{"compound": "RuIr5", "space_group": "P4/mmm", "method": "PBEsol+DMFT", "electronic specific heat coefficient [mJ/(mol K²)]": 13.278}
{"compound": "YNiS3", "space_group": "Pnma", "method": "PBEsol+DMFT", "electronic specific heat coefficient [mJ/(mol K²)]": 5.525}
{"compound": "WMoSi4C6", "space_group": "P3m1", "method": "PBEsol+DMFT", "electronic specific heat coefficient [mJ/(mol K²)]": 6.82}
{"compound": "HfOsCoGa", "space_group": "F-43m", "method": "PBEsol+DMFT", "electronic specific heat coefficient [mJ/(mol K²)]": 1.952}